DFT-LDA gives Ru2N in P63/mmc, hexagonal a unit cell volume (Z = 2) of 63.86 Å³ and a volume per atom of 10.64 Å³. r2SCAN+rVV10 predicts that Mg2La3Sb6 in C2/m, monoclinic has a unit cell volume (Z = 4) of 1308 Å³ and a volume per atom of 29.73 Å³. r2SCAN meta-GGA predicts that CoLaAs2 in P4/nmm, tetragonal has a unit cell volume (Z = 2) of 162.2 Å³. r2SCAN meta-GGA predicts that TiMgLi2O4 in I-4m2, tetragonal has a unit cell volume (16 atoms) of 141.8 Å³ and a volume per atom of 8.860 Å³. r2SCAN meta-GGA gives Sr2BC3N3 in R3m, rhombohedral a unit cell volume (hexagonal axes, 27 atoms) of 446.9 Å³. r2SCAN meta-GGA gives U2Ba3P2O5 in I4/mmm, tetragonal a unit cell volume of 508.1 Å³ and a number of atoms in the cell of 24. PET-OMAD-S (machine-learned potential) gives Zn3SnS4 in P4/mmm a unit cell volume (8 atoms) of 142.2 Å³. r2SCAN+rVV10 gives CsBCl4 in Pnma a unit cell volume of 666.5 Å³ and a number of atoms in the cell of 24. HSE06 hybrid DFT gives SrGaAlTe4 in P4/nbm a unit cell volume of 468.1 Å³ and a number of atoms in the cell of 14. r2SCAN+rVV10 predicts that CoSn in P6/mmm has a unit cell volume (Z = 3) of 98.76 Å³. r2SCAN meta-GGA gives AcY9N10 in P4/nmm, tetragonal a unit cell volume of 614.4 Å³ and a number of atoms in the cell of 40. PBE+D3 predicts that MgTe2O5 in Pbcn, orthorhombic has a unit cell volume of 467.2 Å³ and a number of atoms in the cell of 32. DFT (PBEsol) predicts that TmH2 in Fm-3m, cubic has a unit cell volume (Z = 4) of 127.1 Å³. r2SCAN meta-GGA gives Sc2O3 in C2/m a unit cell volume of 240.5 Å³ and a number of atoms in the cell of 20. r2SCAN meta-GGA predicts that Ga8Pt2Ni3 in Cmmm, orthorhombic has a unit cell volume (Z = 2) of 392.6 Å³ and a volume per atom of 15.10 Å³. r2SCAN meta-GGA predicts that TaNaAgLiTe4 in P222, orthorhombic has a unit cell volume of 321.6 Å³ and a number of atoms in the cell of 8.